Calculated properties

crystal  symmetry  case  method  result
stannite-type CuZn2InSe4  -  -  r2SCAN+rVV10  largest principal value of the r2SCAN BTE lattice thermal conductivity tensor at 300 K 8.79 W/mK
MgS  F-43m  -  r2SCAN  largest principal value of the r2SCAN BTE lattice thermal conductivity tensor at 300 K 43.36 W/mK
CdGa4As4S  R3m  temperature: 300  r2SCAN  largest principal value of the r2SCAN BTE lattice thermal conductivity tensor at 300 K 19.30 W/mK; isotropic average of the lattice thermal conductivity tensor at 300 K without isotopic disorder (phonon Boltzmann equation, r2SCAN meta-GGA) 16.40 W/mK; τ_4ph⁻¹/τ_tot⁻¹ for heat-carrying modes (r2SCAN-BTE, T = 300 K) 12.0 %; κ-weighted median phonon MFP (r2SCAN, BTE, 300 K) 93.2 nm; r2SCAN phonon thermal conductivity in the a direction at 300 K from Boltzmann transport theory 19.30 W/mK; κ_ph(300 K) parallel to b from the Peierls–Boltzmann equation at the r²SCAN level 19.30 W/mK
CaY2O4  Pnma  temperature: 300  r2SCAN  largest principal value of the r2SCAN BTE lattice thermal conductivity tensor at 300 K 4.70 W/mK; isotropic average of the lattice thermal conductivity tensor at 300 K without isotopic disorder (phonon Boltzmann equation, r2SCAN meta-GGA) 3.11 W/mK; Γ_4ph/Γ_total of heat-carrying phonons (r2SCAN, 300 K) 12.33 %; κ-weighted median phonon MFP (r2SCAN, BTE, 300 K) 8.5 nm; r2SCAN phonon thermal conductivity in the a direction at 300 K from Boltzmann transport theory 2.40 W/mK; κ_ph(300 K) parallel to b from the Peierls–Boltzmann equation at the r²SCAN level 4.70 W/mK
KBaBi  F-43m  temperature: 300  r2SCAN  largest principal value of the r2SCAN BTE lattice thermal conductivity tensor at 300 K 2.69 W/mK; isotropic average of the lattice thermal conductivity tensor at 300 K without isotopic disorder (phonon Boltzmann equation, r2SCAN meta-GGA) 2.70 W/mK; τ_4ph⁻¹/τ_tot⁻¹ for heat-carrying modes (r2SCAN-BTE, T = 300 K) 9.3 %; κ-weighted median phonon MFP (r2SCAN, BTE, 300 K) 50.9 nm; r2SCAN phonon thermal conductivity in the a direction at 300 K from Boltzmann transport theory 2.69 W/mK; κ_ph(300 K) parallel to b from the Peierls–Boltzmann equation at the r²SCAN level 2.69 W/mK